Simulation summary

Within DFT (PBEsol), the Au_Ge defect in full-Heusler MnCo2Ge (1 out of 8) is found to have a density of states within about 0.4 eV of the Fermi level of 0.503 states/eV per atom, a spin polarisation near the Fermi level of 49.28 %, a net spin moment of the cell of 37.28 μB and a largest spin moment on one atom of 2.997 μB.

hexagonal LaCo3Ni2 in P6/mmm was studied in r2SCAN+SOC, where its magnetic anisotropy constant equals 2.32 MJ/m³, its magnetic anisotropy energy equals 0.41 meV per magnetic atom, its magnetic anisotropy field equals 8.4 T, its magnetic hardness parameter equals 2.47, its bound on the energy product equals 95 kJ/m³ and its spin magnetisation equals 0.69 T.